DFT results

DFT (PBEsol) predicts that Hf$_3$Ru$_2$Ni (space group P4/mmm) (in the Hf$_3$Ru$_2$Ir lattice) has an out-of-plane (c-axis) ρλ product of 8.917 10⁻¹⁶ Ω m².